| Compound | Space group | Theory | Remark | Result |
|---|---|---|---|---|
| TiRu4In | F-43m | DFT-PBEsol | without LO-TO splitting | highest zone-center phonon frequency 340 cm-1 |
| C₁₁H₁₈O₃S₂ | C2, no. 5 | r2SCAN+rVV10 | - | shear modulus 5.3 GPa; Young's modulus 13.8 GPa; Poisson ratio 0.30; density 1.45 g/cm³; hydrostatic bulk modulus 11.2 GPa; universal anisotropy index 1.2 |
| CaNi₃Si₂ | P6/mmm, no. 191 | SevenNet-l3i5 (machine-learned potential) | - | elastic constant C44 78.35 GPa; Poisson's ratio (Hill average) 0.278; longitudinal speed of sound in a polycrystal 6.335 km/s; transverse speed of sound in a polycrystal 3.515 km/s; elastic Debye temperature 483.2 K |
| Al₃NAs₂ | P3m1, no. 156 | DFT-HSE06 | doubtful: it includes the strain energy of another functional's geometry | formation energy -0.52 eV/atom |